{"formula": "Sc2PdPb", "sg": "Fm-3m", "xc": "PBE", "unit cell volume (16 atoms) [Å³]": 339.0, "volume per atom [Å³]": 21.19}
{"formula": "Au2HgSnSe4", "sg": "I-42m", "xc": "MACE-MPA-0 (machine-learned potential)", "volume of the unit cell (Z = 2) [Å³]": 463.0, "volume per atom [Å³]": 28.94}
{"formula": "caesium thorate (Cs2ThO3)", "sg": "C2/m", "xc": "r2SCAN+rVV10", "cell volume V (24 atoms) [Å³]": 527.3, "volume per atom [Å³]": 21.97}
{"formula": "MgCd2ZnS4", "sg": "P-42m", "xc": "r²SCAN", "unit cell volume [Å³]": 185.1, "number of atoms in the cell": 8}
{"formula": "HfTiV2O8", "sg": "C222", "xc": "PBEsol", "cell volume [Å³]": 277.8, "number of formula units Z": 2, "volume per atom [Å³]": 11.58}
{"formula": "vanadium(IV) sulfide (VS2)", "sg": "P-3m1", "xc": "PBE+D3(BJ)", "unit cell volume [Å³]": 47.84, "number of formula units Z": 1}
{"formula": "ilmenite-type cobalt metatitanate", "xc": "RPBE", "unit cell volume (hexagonal axes) [Å³]": 321.3, "number of atoms in the cell": 30}
{"formula": "zirconium titanate (ZrTiO4)", "sg": "I-4m2", "xc": "PBE", "volume of the conventional unit cell (12 atoms) [Å³]": 157.6}
{"formula": "InGe2SbTe5", "sg": "P3m1", "xc": "rev-vdW-DF2", "conventional cell volume (9 atoms) [Å³]": 266.3}
{"formula": "Sc6O", "sg": "P-31m", "xc": "r²SCAN", "unit cell volume (7 atoms) [Å³]": 146.9, "volume per atom [Å³]": 20.99}
{"formula": "Ba2Ge4Te3Se7", "sg": "R32", "xc": "r2SCAN+rVV10", "unit cell volume (hexagonal axes) [Å³]": 2986, "number of atoms in the cell": 96}
{"formula": "In2GaAl4Sb7", "sg": "Imm2", "xc": "PBE", "cell volume (Z = 2) [Å³]": 891.9}
{"formula": "K2Be2MnTe4", "sg": "I222", "xc": "r²SCAN", "unit cell volume (Z = 4) [Å³]": 1038}
{"formula": "Ra6Pt2TlBi", "sg": "Pmc21", "xc": "r2SCAN+rVV10", "unit cell volume [Å³]": 897.4, "number of formula units Z": 2, "volume per atom [Å³]": 44.87}
{"formula": "Ta2W4Nb", "sg": "R-3m", "xc": "r²SCAN", "cell volume V (hexagonal axes, 21 atoms) [Å³]": 349.4}
{"formula": "hcp Al", "sg": "P63/mmc", "xc": "r²SCAN", "unit cell volume [Å³]": 32.04, "number of atoms in the cell": 2, "volume per atom [Å³]": 16.02}
{"formula": "chalcopyrite copper gallium ditelluride", "xc": "HSE06", "cell volume (Z = 4) [Å³]": 442.2}
{"formula": "calcium difluoride (CaF2)", "sg": "Pnma", "xc": "WC", "cell volume (Z = 4) [Å³]": 144.9}
{"formula": "In4GaAlN6", "sg": "Cm", "xc": "PBEsol", "volume of the unit cell (24 atoms) [Å³]": 331.9}
{"formula": "ZrTa2AlC2", "sg": "P63/mmc", "xc": "BEEF-vdW", "conventional cell volume [Å³]": 168.6, "number of formula units Z": 2}
{"formula": "ZrCl2", "sg": "P3m1", "xc": "r2SCAN+rVV10", "volume of the unit cell (15 atoms) [Å³]": 318.4, "volume per atom [Å³]": 21.23}
{"formula": "Fe2NiCu2", "sg": "Immm", "xc": "SevenNet-0 (machine-learned potential)", "cell volume [Å³]": 114.5, "number of atoms in the cell": 10}
{"formula": "FeCo5Ge3", "sg": "P63/mcm", "xc": "r²SCAN", "cell volume V [Å³]": 209.5, "number of atoms in the cell": 18}
{"formula": "In4Au4BiSb3", "sg": "P-43m", "xc": "LDA", "conventional cell volume [Å³]": 296.0, "number of atoms in the cell": 12}
{"formula": "MnGaGe", "sg": "P4/nmm", "xc": "PBE", "volume of the unit cell [Å³]": 91.31, "number of formula units Z": 2}
{"formula": "AgZnAlTe3", "sg": "Cm", "xc": "r2SCAN+rVV10", "volume of the unit cell (12 atoms) [Å³]": 354.7}
{"formula": "YCu2", "sg": "Imma", "xc": "r²SCAN", "unit cell volume (Z = 4) [Å³]": 211.6, "volume per atom [Å³]": 17.63}
{"formula": "Be2SSe", "sg": "I-42d", "xc": "PET-OMAD-S (machine-learned potential)", "unit cell volume [Å³]": 247.5, "number of atoms in the cell": 16, "volume per atom [Å³]": 15.47}
{"formula": "Ag8InAl7O16", "sg": "P-3m1", "xc": "HSE06", "volume of the conventional unit cell [Å³]": 367.7, "number of formula units Z": 1, "volume per atom [Å³]": 11.49}
{"formula": "Hf2BN", "sg": "P21/m", "xc": "PBEsol", "conventional cell volume [Å³]": 96.29, "number of formula units Z": 2, "volume per atom [Å³]": 12.04}
{"formula": "BeZn3SeTe3", "sg": "Cm", "xc": "SG4", "cell volume [Å³]": 398.4, "number of formula units Z": 2}
{"formula": "Cd3STe2", "sg": "I4/mmm", "xc": "PBE", "cell volume V (12 atoms) [Å³]": 316.4}